distrontium cuprate (Sr2CuO3) (space group Immm), at 300 K; r2SCAN meta-GGA; median free path (heat carriers) 36 nm; median speed (heat carriers) 3.2 km/s; median lifetime (heat carriers) 9.8 ps
MgNiTi2O6 (space group R3), at 300 K; r²SCAN+U; median free path (heat carriers) 63 nm; median speed (heat carriers) 4.4 km/s; median lifetime (heat carriers) 10 ps
ZnInCrS4 (space group Imma), at 300 K; r2SCAN meta-GGA; median free path (heat carriers) 160 nm; median speed (heat carriers) 2.8 km/s; median lifetime (heat carriers) 44 ps
BaSrAgBi (space group F-43m), at 300 K; r²SCAN+rVV10; median free path (heat carriers) 6.4 nm; median speed (heat carriers) 1.3 km/s; median lifetime (heat carriers) 5.2 ps
lutetium oxide (Lu2O3) (space group Ia-3), at 600 K; r2SCAN meta-GGA; median free path (heat carriers) 69 nm; median speed (heat carriers) 2.5 km/s; median lifetime (heat carriers) 24 ps
CoBO3 (space group R-3c), at 600 K; r²SCAN+U; median free path (heat carriers) 54 nm; median speed (heat carriers) 5.4 km/s; median lifetime (heat carriers) 8.4 ps
CaYBiSe4 (space group P2/m), at 600 K; r²SCAN+rVV10; median free path (heat carriers) 11 nm; median speed (heat carriers) 1.8 km/s; median lifetime (heat carriers) 7.2 ps
scheelite-type lanthanum arsenate, at 600 K; r2SCAN meta-GGA; median free path (heat carriers) 14 nm; median speed (heat carriers) 2.8 km/s; median lifetime (heat carriers) 3.8 ps
beta-lead dioxide (space group P4_2/mnm), at 600 K; r2SCAN meta-GGA; median free path (heat carriers) 12 nm; median speed (heat carriers) 2.6 km/s; median lifetime (heat carriers) 4.5 ps
diamond-cubic Ge (space group Fd-3m), at 300 K; r2SCAN meta-GGA; median free path (heat carriers) 290 nm; median speed (heat carriers) 2.8 km/s; median lifetime (heat carriers) 99 ps
CuInAl4Se8 (space group C2), at 600 K; r2SCAN meta-GGA; median free path (heat carriers) 58 nm; median speed (heat carriers) 2.3 km/s; median lifetime (heat carriers) 22 ps
Cs2MnSnTe4 (space group Fddd), at 300 K; r²SCAN+rVV10; median free path (heat carriers) 5.9 nm; median speed (heat carriers) 1.0 km/s; median lifetime (heat carriers) 5.8 ps